Computed values

PBE+U gives In4V2O9 in Pbam, no. 55 a magnetic moment of 0.00 μB per formula unit.
r2SCAN+rVV10 gives Mg2Ga2Te5 in P-3m1 a magnetic moment of 0.00 μB per formula unit.
DFT (r2SCAN) predicts that MgRuB2 in Pnma has a magnetic moment of 0.00 μB per formula unit.
DFT (r2SCAN) predicts that CrNb2TiN4 in R3m, no. 160 (remark: another spin order may be lower) has a magnetic moment of 2.09 μB per formula unit.
DFT (r2SCAN) gives Pd5PaTh2 in Amm2, no. 38 a magnetic moment of 0.00 μB per formula unit.
DFT (PBE) predicts that Ga9Ni2Sr in P6/mmm, no. 191 has a magnetic moment of 0.00 μB per formula unit.
r2SCAN+rVV10 gives IrAgCsCl6 in P312, no. 149 a magnetic moment of 1.00 μB per formula unit.
DFT (r2SCAN) predicts that PdRhEu2 in Pmma, no. 51 (remark: the magnetic order is undecided) has a magnetic moment of 0.00 μB per formula unit.